Computed values

At the hybrid DFT (HSE06) level, Zr3Ga5 [Pmmm, #47] (on the lattice of Ti3Ga5) (remark: without LO-TO splitting) shows a highest Γ-point phonon frequency of 312 cm^-1.
At the r2SCAN+rVV10 level, BaSiAs2 [I-42d] (remark: without LO-TO splitting) shows a highest Γ-point phonon frequency of 387 cm^-1.